Simulation summary

RuCo₂Ag (P3m1), at p = 6 GPa by PBEsol+DMFT -> electronic specific heat coefficient 59.88 mJ/(mol K²)